ErCu(TeO3)2Br [P21/c] by r2SCAN+U => largest sphere-integrated spin magnetic moment (4f moments omitted) 0.71 μB, energy difference E_non-AM − EAM between the most stable non-altermagnetic and altermagnetic orders -3.8 meV per magnetic atom